First-principles data

When hexagonal tin ditelluride [No. 186] is calculated with PBEsol+D3(BJ), the volume of the unit cell is 172.3 Å³ and the number of atoms in the cell is 6.
We ran DFT-HSE06 on MgGeN2 [I-42d] and found that its volume of the unit cell (16 atoms) is 186.9 Å³.